Calculated properties

PBEsol with spin–orbit coupling gives CaAuIn$_{2}$ (space group Cmcm, #63) a median phonon energy weighted by contribution to the resistivity at 77 K of 8.7 meV.

PBEsol with spin–orbit coupling predicts that Sb2Te (space group Cmcm) has a median phonon energy weighted by contribution to the resistivity at 77 K of 9.5 meV.

r2SCAN meta-GGA gives Ni$_{2}$TiAl (space group Fm$\bar{3}$m, #225) a median phonon energy weighted by contribution to the resistivity at 77 K of 12 meV.

r2SCAN meta-GGA gives Sc$_{8}$C$_{3}$N (space group R$\bar{3}$m, #166) a median phonon energy weighted by contribution to the resistivity at 77 K of 25 meV.

r2SCAN meta-GGA gives BaCuIn$_{3}$ (space group I4mm, #107) a median phonon energy weighted by contribution to the resistivity at 77 K of 9.1 meV.

r2SCAN meta-GGA gives NbGa2Al (space group I-4m2) a median phonon energy weighted by contribution to the resistivity at 77 K of 17 meV.

PBEsol with spin–orbit coupling predicts that CaCoIrSi$_{2}$ (space group I$\bar{4}$m2, #119) has a median phonon energy weighted by contribution to the resistivity at 77 K of 16 meV.